Computed values

| compound | space group | theory | result |
|---|---|---|---|
| rhombohedral ScAlO₃ | R3c, No. 161 | DFT-PBEsol | cell volume (hexagonal axes, 30 atoms) 291.0 Å³; volume per atom 9.701 Å³ |
| tetragonal Fe₃Co₄Ge | P4/mmm, No. 123 | DFT-r2SCAN | unit cell volume (Z = 1) 92.40 Å³ |
| Ca3Y2Te2SeS2 | R3m | DFT-r2SCAN | volume of the conventional unit cell (hexagonal axes) 782.4 Å³; number of formula units Z 3 |
| monoclinic CdZnSe₂ | Cm, No. 8 | DFT-r2SCAN | unit cell volume 411.2 Å³; number of formula units Z 4; volume per atom 25.70 Å³ |
| monoclinic VCuBr₂F | P2/m, No. 10 | PET-OMat-S (machine-learned potential) | cell volume 107.5 Å³; number of atoms in the cell 5 |
| cubic LuC | Fm-3m, No. 225 | DFT-r2SCAN | unit cell volume 117.3 Å³; number of formula units Z 4 |
| triclinic B₂TeS₂ | P-1, No. 2 | r2SCAN+rVV10 | unit cell volume 1141 Å³; number of formula units Z 12 |
| Sn6TeSe | Pmm2 | DFT-r2SCAN | unit cell volume (16 atoms) 458.6 Å³ |
| orthorhombic Na₂PtO₂ | Immm, No. 71 | DFT-r2SCAN | volume of the conventional unit cell (10 atoms) 135.2 Å³; volume per atom 13.52 Å³ |
| rhombohedral PbSnS₂ | R-3m, No. 166 | DFT-r2SCAN | volume of the conventional unit cell (hexagonal axes) 614.6 Å³; number of formula units Z 6 |
| orthorhombic Ag₅Sn | Cmmm, No. 65 | WC | conventional cell volume 216.5 Å³; number of formula units Z 2 |
| brucite H2MgO2 | P-3m1 | r2SCAN+rVV10 | cell volume V 39.22 Å³; number of formula units Z 1; volume per atom 7.843 Å³ |